Simulation summary

According to GFN1-xTB (tight binding), α-Ga$_{2}$O$_{3}$ has a volume of the conventional unit cell (hexagonal axes, 30 atoms) of 312.7 Å³.